{"compound": "Rb3Cu2Ge2Cl13", "space_group": "Pmm2", "method": "r2SCAN+rVV10", "net moment per formula unit [μB]": 0.00}